P-421m BaS3(001) on R-3m SrZrN2(10-14)
functional: r2SCAN+rVV10
work of separation: 0.95 J/m²
shortest distance across: 1.76 Å
interface dipole: 1.79 eV

cubic Be3Se4Zn in P-43m, No. 215, Zn-on-Se antisite (Zn_{Se})
functional: HSE06
transition level above valence band (+2/+1): 1.48 eV
transition level below conduction band (+2/+1): 2.08 eV
transition level above valence band (+1/0): 2.14 eV
transition level below conduction band (+1/0): 1.42 eV
transition level above valence band (0/-1): 2.47 eV
transition level below conduction band (0/-1): 1.09 eV

hexagonal Au3Cu2Zn3 in P-62m, No. 189
functional: r2SCAN
width of hyperbolic range: 0.00 eV
mean interband ε2 from 800 to 2500 nm: 38

tetragonal K4Nb3O10 in I4/mmm, No. 139
functional: r2SCAN
remark: the magnetic order is undecided
largest atomic moment: 0.22 μB
magnetisation: 0.05 T
size of the spin polarisation at Fermi level: 86 %
lead of parallel spins over the best other order: 0.0 meV per magnetic atom

orthorhombic ErNO4 in Aem2, No. 39
functional: r2SCAN+rVV10
depth of the self-trapped hole's level: 2.23 eV
hole self-trapping energy: 0.75 eV

triclinic Br2PuSe2 in P-1, No. 2
functional: r2SCAN+rVV10
net moment: 0.00 μB/atom

tetragonal AuNiPdSc in I-4m2, No. 119
functional: r2SCAN
shear modulus: 56.6 GPa
Young's modulus: 151 GPa
Poisson ratio: 0.34
density: 11 g/cm³
hydrostatic bulk modulus: 154 GPa
universal anisotropy index: 0.73

hexagonal As2La2NiPd in P-6m2, No. 187
functional: r2SCAN
calculated band gap: 0.00 eV

orthorhombic O16Ru7Ti in Immm, No. 71
functional: GW (G0W0 from HSE06)
distance between the two spins' valence tops: 0.00 eV
distance between the two spins' conduction bottoms: 0.08 eV
quasiparticle weight at valence top: 0.74
quasiparticle weight at conduction bottom: 0.75

orthorhombic CsHg2InSe4 in I222, No. 23
functional: PBEsol
calculated band gap: 1.42 eV

monoclinic C6H4BrHgNO2 in C2/c, No. 15
functional: r2SCAN+rVV10
mean electron mass: 1.10 m_e

orthorhombic AgAsSe3 in Pca21, No. 29
functional: r2SCAN+rVV10
density: 5.40 g/cm³
energy above competing phases: 68 meV/atom
cohesive energy: 2.92 eV/atom

orthorhombic BNa2O3Rb in Pmmn, No. 59, Be replacing B (Be_{B})
functional: r2SCAN with HSE06 band edges
remark: further charges may be stable
emission width at 300 K (electron capture at charge 0): 0.74 eV

cubic Cs4Pa3Se12U in Im-3m, No. 229
functional: r2SCAN+rVV10
electrons per atom (filled shells, U 5f): 2.9
band centre from the valence band top (filled shells, U 5f): -1.18 eV
electrons per atom (filled shells, Se 4p): 4.4
band centre from the valence band top (filled shells, Se 4p): -2.04 eV

monoclinic Cd2GaNaS3Se in Cm, No. 8
functional: PET-MAD-S 1.6 (machine-learned potential)
shear modulus (Hill average): 14.10 GPa
Young's modulus (Hill average): 38.44 GPa
highest zone-centre vibration of the computed cell: 340.0 cm⁻¹
energy of mixing from NaCd2GaS4 and NaCd2GaSe4 in the I-42m structure: 1.458 meV/atom
Poisson's ratio (Hill average): 0.363
longitudinal speed of sound in a polycrystal: 3.999 km/s

monoclinic Cl5LiNaY in C2/c, No. 15
functional: r2SCAN+rVV10
energy above hull: 41 meV/atom
cohesive energy: 4.09 eV/atom
density: 2.38 g/cm³

TlSrF5 in C2/c
functional: r2SCAN
field gradient Vzz (Tl): 22.8 ×10²¹ V/m²
field gradient's asymmetry (Tl): 0.67
field gradient Vzz (Sr): -2.56 ×10²¹ V/m²
field gradient's asymmetry (Sr): 0.74
quadrupole coupling size (Sr): 18.9 MHz
highest NQR line (Sr): 3.00 MHz

GdTeBr in Pmmn
functional: r2SCAN+rVV10 shifted to the HSE06 gap
calculated onset above band gap: 0.35 eV
onset of direct absorption at 10 per μm: 2.84 eV
direct absorption at 589 nm: 0.00 per μm
efficiency of an ideal solar cell 0.5 μm thick by direct absorption: 12.0 %

tetragonal BaCu8P4 in I4/m, No. 87
functional: r2SCAN
plasma frequency: 3.37 eV
rms Fermi velocity: 4.74 ×10⁵ m/s
resistivity times mean free path: 21.3 ×10⁻¹⁶ Ω m²
lowest plasma frequency: 2.69 eV
highest plasma frequency: 4.43 eV
resistivity times mean free path along best axis: 12.5 ×10⁻¹⁶ Ω m²

MgRhPt in Imma
functional: r2SCAN
remark: metallic, and in good metals electrons carry most of the heat
bulk over shear modulus: 2.27
longitudinal sound speed: 5.01 km/s
transverse sound speed: 2.64 km/s
mean sound speed: 2.95 km/s
Debye temperature: 346 K
minimum lattice thermal conductivity: 0.89 W/(m K)

wurtzite CdO
functional: r2SCAN
mean phonon frequency (Cd): 120 cm-1
mean phonon frequency (O): 387 cm-1

monoclinic Ca2GaSi in P21/m, No. 11
functional: r2SCAN
bulk modulus: 49 GPa

tetragonal CdGeRb2Te4 in I-42m, No. 121
functional: r2SCAN+rVV10
field gradient Vzz (Ge): -0.82 ×10²¹ V/m²
field gradient's asymmetry (Ge): 0.00
quadrupole coupling size (Ge): 3.89 MHz
highest NQR line (Ge): 0.649 MHz
field gradient Vzz (Te): 51.8 ×10²¹ V/m²
field gradient's asymmetry (Te): 0.61

orthorhombic Ac4AuNaO8 in Cmmm, No. 65
functional: r2SCAN
mean Bader basin volume (Na): 8.7 Å³
mean Bader basin volume (Au): 18.9 Å³
mean Bader basin volume (Ac): 21.7 Å³
mean Bader basin volume (O): 14.8 Å³

delafossite AgO2Sc in R-3m, No. 166
functional: HSE06
mean electron mass: 0.60 m_e

Ca2CuGe3 in Fmmm
functional: r2SCAN
plasma frequency: 2.00 eV
rms Fermi velocity: 4.83 ×10⁵ m/s
resistivity times mean free path: 62.2 ×10⁻¹⁶ Ω m²
lowest plasma frequency: 1.56 eV
highest plasma frequency: 2.21 eV
resistivity times mean free path along best axis: 50.6 ×10⁻¹⁶ Ω m²

ZnRu2O6 in P42/mnm, 99Ru Mössbauer spectrum
functional: r2SCAN
isomer shift against Ru metal (Ru): 0.04 mm/s
quadrupole coupling (Ru): -0.22 mm/s
field gradient Vzz (Ru): -2.81 ×10²¹ V/m²
field gradient's asymmetry (Ru): 0.97

(10-1)-oriented monoclinic Mo2S3 surface in P21/m, No. 11, terminated by S over S and MoS
functional: r2SCAN
surface energy: 0.26 J/m2

orthorhombic Cd4SeTe3 in Pmm2, No. 25, Se vacancy defect (Vac_{Se}), in the growth limit that most favours this defect
functional: r2SCAN+rVV10 with HSE06 band edges
remark: further charges may be stable
formation energy with Fermi level in mid gap: 1.39 eV

rhombohedral Ge4Se3Te in R3m, No. 160
functional: PBEsol
remark: doubtful: differences from other cells or methods may come from unequal k-meshes, smearings or other settings
mean linear thermal expansion coefficient at 300 K: 13.79 10⁻⁶/K
mean Grüneisen parameter at 300 K: 1.026

Cu3NbSe2S2 in Cmm2, electrons
functional: HSE06 + spin-orbit coupling
Seebeck coefficient at 600 K (doping 1e+18 per cm³): -695 μV/K
Seebeck coefficient at 600 K (doping 1e+19 per cm³): -497 μV/K
Seebeck coefficient at 600 K (doping 1e+20 per cm³): -301 μV/K
Seebeck coefficient at 600 K (doping 1e+21 per cm³): -122 μV/K

(100)-oriented schafarzikite-type NiO4Sb2 surface, terminated by SbO2 (out of Sb2O2) over Sb (out of Sb2O2) and O
functional: r2SCAN+U
moment within spheres of topmost atoms (Ni): 1.67 μB